Q: What does HSE give for RaO (radium oxide) [F-43m]?
A: The atomic volume is 28.3 Å3/atom.

Task: estimate the r²SCAN result for Ca3YPt4 [I4/mmm] (-0.75% uniaxial strain along [001]).
Answer: atomic volume 20.8 Å3/atom

Task: estimate the SevenNet-l3i5 (machine-learned potential) result for Ti2Ir7 [Fmmm].
Answer: atomic volume 15.5 Å3/atom

Task: estimate the r²SCAN result for La₂ScAlO [P4/mmm].
Answer: atomic volume 22.9 Å3/atom